r2SCAN+SOC gives C5H4NBr3 (space group C2/m) a spin splitting of the valence band of 0.00 meV, a spin-splitting parameter α of the valence band of 0.00 eV Å, a spin-splitting energy ΔE (CB) of 0.00 meV and a conduction-band spin-splitting coefficient α of 0.00 eV Å. r2SCAN+SOC gives BaBe2Cl6 (space group C2/c, #15) a spin splitting of the valence band of 0.00 meV, a spin-splitting parameter α of the valence band of 0.00 eV Å, a spin-splitting energy ΔE (CB) of 0.00 meV and a conduction-band spin-splitting coefficient α of 0.00 eV Å. r2SCAN+SOC gives claudetite II (As2O3) a spin splitting of the valence band of 0.00 meV, a spin-splitting parameter α of the valence band of 0.00 eV Å, a spin-splitting energy ΔE (CB) of 0.00 meV and a conduction-band spin-splitting coefficient α of 0.00 eV Å. r2SCAN+SOC predicts that C14H12N2O (space group P-1) has a spin splitting of the valence band of 0.00 meV, a spin-splitting parameter α of the valence band of 0.00 eV Å, a spin-splitting energy ΔE (CB) of 0.00 meV and a conduction-band spin-splitting coefficient α of 0.00 eV Å. r2SCAN+SOC gives BPN3H9 (space group P2_1/c, #14) a spin splitting of the valence band of 0.00 meV, a spin-splitting parameter α of the valence band of 0.00 eV Å, a spin-splitting energy ΔE (CB) of 0.00 meV and a conduction-band spin-splitting coefficient α of 0.00 eV Å. r2SCAN+SOC gives InPaBr6 (space group C2/m, #12) a spin splitting of the valence band of 0.00 meV, a spin-splitting parameter α of the valence band of 0.00 eV Å, a spin-splitting energy ΔE (CB) of 0.00 meV and a conduction-band spin-splitting coefficient α of 0.00 eV Å. r2SCAN+SOC gives Rb4AgBr3 (space group Cmmm, #65) a spin splitting of the valence band of 0.00 meV, a spin-splitting parameter α of the valence band of 0.00 eV Å, a spin-splitting energy ΔE (CB) of 0.00 meV and a conduction-band spin-splitting coefficient α of 0.00 eV Å. r2SCAN+SOC gives Li2YCl5 (space group Cmcm, #63) a spin splitting of the valence band of 0.00 meV, a spin-splitting parameter α of the valence band of 0.00 eV Å, a spin-splitting energy ΔE (CB) of 0.00 meV and a conduction-band spin-splitting coefficient α of 0.00 eV Å. r2SCAN+SOC gives ZnMoPoO6 (space group P2_12_12, #18) a spin splitting of the valence band of 22 meV, a spin-splitting energy ΔE (CB) of 29 meV and a conduction-band spin-splitting coefficient α of 0.33 eV Å. r2SCAN+SOC predicts that Na3LiMo2O8·6H2O (space group R3c, #161) has a spin splitting of the valence band of 4 meV and a spin-splitting energy ΔE (CB) of 10 meV. r2SCAN+SOC predicts that C4H10N4O6 (space group P21/c) has a spin splitting of the valence band of 0.00 meV, a spin-splitting parameter α of the valence band of 0.00 eV Å, a spin-splitting energy ΔE (CB) of 0.00 meV and a conduction-band spin-splitting coefficient α of 0.00 eV Å. r2SCAN+SOC predicts that AcIn(PO4)2 (space group P-3, #147) has a spin splitting of the valence band of 0.00 meV, a spin-splitting parameter α of the valence band of 0.00 eV Å, a spin-splitting energy ΔE (CB) of 0.00 meV and a conduction-band spin-splitting coefficient α of 0.00 eV Å. r2SCAN+SOC gives K2Zn3SiAs4 (space group C222) a spin splitting of the valence band of 23 meV, a spin-splitting energy ΔE (CB) of 0.00 meV and a conduction-band spin-splitting coefficient α of 0.07 eV Å. r2SCAN+SOC gives CaHCl3 (space group P2_1/c, #14) a spin splitting of the valence band of 0.00 meV, a spin-splitting parameter α of the valence band of 0.00 eV Å, a spin-splitting energy ΔE (CB) of 0.00 meV and a conduction-band spin-splitting coefficient α of 0.00 eV Å. r2SCAN+SOC gives BaGa2As2 (space group P2_1/c, #14) a spin splitting of the valence band of 0.00 meV, a spin-splitting parameter α of the valence band of 0.00 eV Å, a spin-splitting energy ΔE (CB) of 0.00 meV and a conduction-band spin-splitting coefficient α of 0.00 eV Å. r2SCAN+SOC gives C10H9BrN4OS (space group P-1, #2) a spin splitting of the valence band of 0.00 meV, a spin-splitting parameter α of the valence band of 0.00 eV Å, a spin-splitting energy ΔE (CB) of 0.00 meV and a conduction-band spin-splitting coefficient α of 0.00 eV Å. r2SCAN+SOC gives Ba2PoF2 (space group I4/mmm, #139) a spin splitting of the valence band of 0.00 meV, a spin-splitting parameter α of the valence band of 0.00 eV Å, a spin-splitting energy ΔE (CB) of 0.00 meV and a conduction-band spin-splitting coefficient α of 0.00 eV Å. r2SCAN+SOC predicts that C11H9NO4 (space group P-1, #2) has a spin splitting of the valence band of 0.00 meV, a spin-splitting parameter α of the valence band of 0.00 eV Å, a spin-splitting energy ΔE (CB) of 0.00 meV and a conduction-band spin-splitting coefficient α of 0.00 eV Å. r2SCAN+SOC predicts that KTeS3 (space group P-1, #2) has a spin splitting of the valence band of 0.00 meV, a spin-splitting parameter α of the valence band of 0.00 eV Å, a spin-splitting energy ΔE (CB) of 0.00 meV and a conduction-band spin-splitting coefficient α of 0.00 eV Å. r2SCAN+SOC predicts that K8H3Br4Cl (space group R-3m, #166) has a spin splitting of the valence band of 0.00 meV, a spin-splitting parameter α of the valence band of 0.00 eV Å, a spin-splitting energy ΔE (CB) of 0.00 meV and a conduction-band spin-splitting coefficient α of 0.00 eV Å. r2SCAN+SOC gives TiO2 (space group Pnma, #62) a spin splitting of the valence band of 0.00 meV, a spin-splitting parameter α of the valence band of 0.00 eV Å, a spin-splitting energy ΔE (CB) of 0.00 meV and a conduction-band spin-splitting coefficient α of 0.00 eV Å. r2SCAN+SOC gives Cd4B6O13 (space group I-43m, #217) a spin splitting of the valence band of 0.00 meV and a spin-splitting energy ΔE (CB) of 0.00 meV. r2SCAN+SOC gives RbAuSe (space group Pmma, #51) a spin splitting of the valence band of 0.00 meV, a spin-splitting parameter α of the valence band of 0.00 eV Å, a spin-splitting energy ΔE (CB) of 0.00 meV and a conduction-band spin-splitting coefficient α of 0.00 eV Å. r2SCAN+SOC predicts that K2NaLaBr6 (space group P2_1/c, #14) has a spin splitting of the valence band of 0.00 meV, a spin-splitting parameter α of the valence band of 0.00 eV Å, a spin-splitting energy ΔE (CB) of 0.00 meV and a conduction-band spin-splitting coefficient α of 0.00 eV Å. r2SCAN+SOC predicts that ordered GeBr0.5Cl1.5 (space group C2/m, #12) has a spin splitting of the valence band of 0.00 meV, a spin-splitting parameter α of the valence band of 0.00 eV Å, a spin-splitting energy ΔE (CB) of 0.00 meV and a conduction-band spin-splitting coefficient α of 0.00 eV Å. r2SCAN+SOC predicts that Rb2MgI2Cl2 (space group I4/mmm, #139) has a spin splitting of the valence band of 0.00 meV, a spin-splitting parameter α of the valence band of 0.00 eV Å, a spin-splitting energy ΔE (CB) of 0.00 meV and a conduction-band spin-splitting coefficient α of 0.00 eV Å. r2SCAN+SOC predicts that Ca2SeF2 (space group I4/mmm, #139) has a spin splitting of the valence band of 0.00 meV, a spin-splitting parameter α of the valence band of 0.00 eV Å, a spin-splitting energy ΔE (CB) of 0.00 meV and a conduction-band spin-splitting coefficient α of 0.00 eV Å. r2SCAN+SOC gives Cs3RbHg2Cl8 (space group P-3m1, #164) a spin splitting of the valence band of 0.00 meV, a spin-splitting parameter α of the valence band of 0.00 eV Å, a spin-splitting energy ΔE (CB) of 0.00 meV and a conduction-band spin-splitting coefficient α of 0.00 eV Å. r2SCAN+SOC predicts that PbAlO(BO3) (space group Pnma) has a spin splitting of the valence band of 0.00 meV, a spin-splitting parameter α of the valence band of 0.00 eV Å, a spin-splitting energy ΔE (CB) of 0.00 meV and a conduction-band spin-splitting coefficient α of 0.00 eV Å. r2SCAN+SOC gives PdF2-type ZnF2 a spin splitting of the valence band of 0.00 meV, a spin-splitting parameter α of the valence band of 0.00 eV Å, a spin-splitting energy ΔE (CB) of 0.00 meV and a conduction-band spin-splitting coefficient α of 0.00 eV Å. r2SCAN+SOC gives TlCuZrSe2S (space group Cmcm, #63) a spin splitting of the valence band of 0.00 meV, a spin-splitting parameter α of the valence band of 0.00 eV Å, a spin-splitting energy ΔE (CB) of 0.00 meV and a conduction-band spin-splitting coefficient α of 0.00 eV Å. r2SCAN+SOC gives InGaSeS (space group P-3m1, #164) a spin splitting of the valence band of 0.00 meV, a spin-splitting parameter α of the valence band of 0.00 eV Å, a spin-splitting energy ΔE (CB) of 0.00 meV and a conduction-band spin-splitting coefficient α of 0.00 eV Å.